Simulation summary

Sn4ZrS9Te (P3m1, no. 156) was studied in rVV10, where its volume of the conventional unit cell (15 atoms) equals 365.8 Å³ and its volume per atom equals 24.39 Å³.
Cd2V2O7 (C2/m) was studied in DFT-r2SCAN, where its volume of the unit cell (Z = 2) equals 312.7 Å³.
V11Mn (Immm) was studied in optPBE-vdW, where its cell volume V (24 atoms) equals 315.8 Å³.
copper zinc tin sulphide (I-42m, no. 121) was studied in RPBE, where its unit cell volume equals 347.5 Å³, its number of atoms in the cell equals 16 and its volume per atom equals 21.72 Å³.
SrBi2HfO6 (R3, no. 146) was studied in DFT-HSE06, where its volume of the conventional unit cell (hexagonal axes, Z = 3) equals 484.3 Å³ and its volume per atom equals 16.14 Å³.
Within DFT-PBEsol, SrP3 (C2/m) is found to have a conventional cell volume (Z = 4) of 339.5 Å³.
Within DFT-r2SCAN, MgMn3As2 (P-62m) is found to have a unit cell volume (Z = 3) of 293.8 Å³.
PdPt3Te3Se5 (R3, no. 146) was studied in DFT-PBEsol, where its unit cell volume (hexagonal axes, 36 atoms) equals 753.8 Å³.
Within r²SCAN+D3(BJ), Cs2CuAgO2 (Fmmm, no. 69) is found to have a unit cell volume of 1209 Å³, a number of formula units Z of 8 and a volume per atom of 25.19 Å³.
Within DFT-r2SCAN, ScZr3 (P6_3/mmc, no. 194) is found to have a unit cell volume of 188.6 Å³, a number of atoms in the cell of 8 and a volume per atom of 23.57 Å³.
Within DFT-HSE06, In4Sb2Se9 (P-3c1, no. 165) is found to have a unit cell volume of 804.3 Å³ and a number of atoms in the cell of 30.
Within DFT-r2SCAN, Mg2RuSn (P6_3/mmc, no. 194) is found to have a unit cell volume of 154.5 Å³ and a number of formula units Z of 2.
La5TlSe4 (I4/m, no. 87) was studied in PET-OMat-S (machine-learned potential), where its conventional cell volume equals 598.8 Å³ and its number of formula units Z equals 2.
Within DFT-r2SCAN, Sr2MgGa4Ge3 (P-4m2, no. 115) is found to have a unit cell volume (10 atoms) of 224.3 Å³ and a volume per atom of 22.43 Å³.
NbVB3 (Cmcm, no. 63) was studied in DFT-r2SCAN, where its cell volume V (Z = 4) equals 183.4 Å³ and its volume per atom equals 9.170 Å³.
empressite (AgTe) was studied in OFR2, where its cell volume equals 820.8 Å³, its number of formula units Z equals 16 and its volume per atom equals 25.65 Å³.